r2SCAN+U+rVV10 run on iron molybdenum chloride FeMoCl6 (space group #163) finished: first-neighbor distance r(Fe–Cl) = 2.40 Å, first-neighbor distance r(Mo–Cl) = 2.46 Å
r²SCAN run on Ru-Hf-In compound Ru2HfIn (space group #123) finished: first-neighbor distance r(Ru–Hf) = 2.77 Å, first-neighbor distance r(Ru–In) = 2.80 Å
r²SCAN run on Sr-Rh-Sn-Bi compound SrRh2SnBi (space group #129) finished: first-neighbor distance r(Rh–Sn) = 2.66 Å, first-neighbor distance r(Rh–Bi) = 2.71 Å, first-neighbor distance r(Sr–Bi) = 3.47 Å
r²SCAN run on Ta-Pd-Sn compound Ta2Pd9Sn (space group #123) finished: first-neighbor distance r(Ta–Pd) = 2.69 Å, closest Pd–Pd contact distance = 2.75 Å, first-neighbor distance r(Pd–Sn) = 2.79 Å